1. Y3IrSe2 [Fddd]: r2SCAN DOS at the Fermi level (SOC included) 0.55 per eV per atom
2. TiTaFe₄ [P3̄m1, #164]: r2SCAN DOS at the Fermi level (SOC included) 0.82 per eV per atom, SOC-corrected cohesive energy 5.24 eV atom⁻¹
3. RhSbSe [Pmn2₁, #31]: r2SCAN DOS at the Fermi level (SOC included) 0.06 per eV per atom
4. La₄SnAsS₂ [P2/m, #10]: r2SCAN+rVV10 DOS at the Fermi level (SOC included) 0.35 per eV per atom
5. Y₄SiSbTe₂ [P2/m, #10]: r2SCAN+rVV10 DOS at the Fermi level (SOC included) 0.26 per eV per atom
6. V₂Pt [Fmmm, #69]: r2SCAN DOS at the Fermi level (SOC included) 1.05 per eV per atom, SOC-corrected cohesive energy 5.19 eV atom⁻¹
7. ScRh2Bi [Fm-3m]: r2SCAN DOS at the Fermi level (SOC included) 1.29 per eV per atom
8. Sc₃HfBi₄ [Cmmm, #65]: r2SCAN+rVV10 DOS at the Fermi level (SOC included) 0.38 per eV per atom
9. W2FeIr9 [P4/mmm]: r2SCAN DOS at the Fermi level (SOC included) 0.38 per eV per atom, SOC-corrected cohesive energy 6.73 eV atom⁻¹
10. PdAu₂Ga₂ [C2/m, #12]: r2SCAN DOS at the Fermi level (SOC included) 0.24 per eV per atom
11. Ti₃WNi₂ [P4/mmm, #123]: r2SCAN DOS at the Fermi level (SOC included) 1.08 per eV per atom, SOC-corrected cohesive energy 5.33 eV atom⁻¹
12. MgMo₄Ir₅ [P4/mmm, #123]: r2SCAN DOS at the Fermi level (SOC included) 0.50 per eV per atom
13. LaPtAg [Cmcm, #63]: r2SCAN DOS at the Fermi level (SOC included) 0.52 per eV per atom
14. YVSn [P4/nmm, #129]: r2SCAN DOS at the Fermi level (SOC included) 0.93 per eV per atom
15. Ta₄Fe₅Zn [P4/mmm, #123]: r2SCAN DOS at the Fermi level (SOC included) 0.54 per eV per atom, SOC-corrected cohesive energy 5.48 eV atom⁻¹
16. Sc₅Te [Cm, #8]: r2SCAN DOS at the Fermi level (SOC included) 0.71 per eV per atom